Computed values

Zr3Hg (Pm-3n, cubic) was studied in the Boltzmann equation for a metal (r²SCAN, scaled by Ziman's formula, with PBEsol's spin-orbit correction), where its phonon contribution to the resistivity at 77 K from Ziman's formula with the r2SCAN functional and any spin-orbit coupling (SOC) correction equals 5.14 μΩ-cm.